{"compound": "α-nickel pyrophosphate", "space_group": "P2₁/c", "method": "r2SCAN+U", "P–O nearest-neighbor distance [Å]": 1.50, "Ni–O nearest-neighbor distance [Å]": 1.97}
{"compound": "MgAl₂SnO₆", "space_group": "R3", "method": "r2SCAN meta-GGA", "Al–O nearest-neighbor distance [Å]": 1.86, "Sn–O nearest-neighbor distance [Å]": 2.02, "Mg–O nearest-neighbor distance [Å]": 2.03}
{"compound": "BaMgInGa₂", "space_group": "I4̄m2", "method": "r2SCAN meta-GGA", "smallest gallium–gallium separation d_min [Å]": 2.59, "In–Ga nearest-neighbor distance [Å]": 2.85, "Mg–Ga nearest-neighbor distance [Å]": 2.85, "Ba–Ga nearest-neighbor distance [Å]": 3.53}
{"compound": "Ba₃Ag₃Sn", "space_group": "C2/m", "method": "r2SCAN meta-GGA", "Ag–Sn nearest-neighbor distance [Å]": 2.82, "smallest silver–silver separation d_min [Å]": 2.83, "Ba–Ag nearest-neighbor distance [Å]": 3.48}
{"compound": "ZnCr₂Se₄", "space_group": "Fd3̄m", "method": "r2SCAN meta-GGA", "Zn–Se nearest-neighbor distance [Å]": 2.45, "Cr–Se nearest-neighbor distance [Å]": 2.54}
{"compound": "K₂ThSb₂O₆", "space_group": "P3̄m1", "method": "r2SCAN+rVV10", "Sb–O nearest-neighbor distance [Å]": 1.94, "Th–O nearest-neighbor distance [Å]": 2.29, "K–O nearest-neighbor distance [Å]": 2.88}
{"compound": "ordered Ba₀.₅Sr₀.₅Ag₂", "space_group": "Immm", "method": "r2SCAN meta-GGA", "smallest silver–silver separation d_min [Å]": 2.77, "Sr–Ag nearest-neighbor distance [Å]": 3.45, "Ba–Ag nearest-neighbor distance [Å]": 3.47}
{"compound": "KPt₂F₁₁", "space_group": "Ibam", "method": "r2SCAN meta-GGA", "Pt–F nearest-neighbor distance [Å]": 1.87, "K–F nearest-neighbor distance [Å]": 2.75}
{"compound": "FrPbCl₃", "space_group": "P4/mbm", "method": "r2SCAN+rVV10", "Pb–Cl nearest-neighbor distance [Å]": 2.84, "Fr–Cl nearest-neighbor distance [Å]": 3.62}
{"compound": "Sr₂InN", "space_group": "Cmcm", "method": "r2SCAN+rVV10", "Sr–N nearest-neighbor distance [Å]": 2.52, "smallest indium–indium separation d_min [Å]": 3.03}
{"compound": "Li₃AlSb₂", "space_group": "Ibam", "method": "r2SCAN meta-GGA", "Al–Sb nearest-neighbor distance [Å]": 2.71, "Li–Sb nearest-neighbor distance [Å]": 2.80}
{"compound": "Pu₂Cl₂F₃", "space_group": "C2/m", "method": "r2SCAN+U", "Pu–F nearest-neighbor distance [Å]": 2.42, "Pu–Cl nearest-neighbor distance [Å]": 2.93}
{"compound": "Rb₂AgBr₃", "space_group": "Pnma", "method": "r2SCAN+rVV10", "Ag–Br nearest-neighbor distance [Å]": 2.69, "Rb–Br nearest-neighbor distance [Å]": 3.36}
{"compound": "VMoO₅ (vanadyl molybdate)", "space_group": "Cm", "method": "r2SCAN+U", "V–O nearest-neighbor distance [Å]": 1.62, "Mo–O nearest-neighbor distance [Å]": 1.74}
{"compound": "AcNp₂F₁₁", "space_group": "Ibam", "method": "r2SCAN+U", "Np–F nearest-neighbor distance [Å]": 2.19, "Ac–F nearest-neighbor distance [Å]": 2.51}
{"compound": "BaGd2PdO5", "space_group": "P4/mbm", "method": "r2SCAN meta-GGA", "Pd–O nearest-neighbor distance [Å]": 2.00, "Gd–O nearest-neighbor distance [Å]": 2.25, "Ba–O nearest-neighbor distance [Å]": 2.94}
{"compound": "La2GeTaN5", "space_group": "Cmc21", "method": "r2SCAN meta-GGA", "Ge–N nearest-neighbor distance [Å]": 1.83, "Ta–N nearest-neighbor distance [Å]": 1.88, "La–N nearest-neighbor distance [Å]": 2.47}
{"compound": "Cs₃TlGe₂O₇", "space_group": "C2/c", "method": "r2SCAN meta-GGA", "Ge–O nearest-neighbor distance [Å]": 1.71, "Tl–O nearest-neighbor distance [Å]": 2.13, "Cs–O nearest-neighbor distance [Å]": 2.96}
{"compound": "TiNb", "space_group": "Pmma", "method": "r2SCAN meta-GGA", "smallest niobium–niobium separation d_min [Å]": 2.76, "Ti–Nb nearest-neighbor distance [Å]": 2.76}
{"compound": "Ag₅Au₇", "space_group": "C2/m", "method": "r2SCAN meta-GGA", "smallest silver–silver separation d_min [Å]": 2.89, "Ag–Au nearest-neighbor distance [Å]": 2.89, "smallest gold–gold separation d_min [Å]": 2.90}
{"compound": "W₅RuIr₆", "space_group": "Immm", "method": "r2SCAN meta-GGA", "W–Ru nearest-neighbor distance [Å]": 2.73, "Ru–Ir nearest-neighbor distance [Å]": 2.74, "W–Ir nearest-neighbor distance [Å]": 2.74, "smallest tungsten–tungsten separation d_min [Å]": 2.74}
{"compound": "Ca₄SiAs", "space_group": "P4/mmm", "method": "r2SCAN meta-GGA", "Ca–Si nearest-neighbor distance [Å]": 3.04, "Ca–As nearest-neighbor distance [Å]": 3.07}
{"compound": "Sr₃Mg₂Al₉", "space_group": "Immm", "method": "r2SCAN meta-GGA", "smallest aluminum–aluminum separation d_min [Å]": 2.71, "Mg–Al nearest-neighbor distance [Å]": 2.84, "Sr–Al nearest-neighbor distance [Å]": 3.29}
{"compound": "Ba3MnSb2O9", "space_group": "C2/c", "method": "r2SCAN+U", "Sb–O nearest-neighbor distance [Å]": 1.93, "Mn–O nearest-neighbor distance [Å]": 2.15, "Ba–O nearest-neighbor distance [Å]": 2.83}